DFT results

According to DFT (PBEsol), Y3Al3Ta2O14 (yttrium aluminum tantalum oxide) [C2, No. 5] has a unit cell volume of 599.6 Å³ and a number of formula units Z of 2.

At the MEAM (force field) level, intermetallic W7Ni6 [R-3m, No. 166] shows a conventional cell volume (hexagonal axes) of 511.8 Å³, a number of formula units Z of 3 and a volume per atom of 13.12 Å³.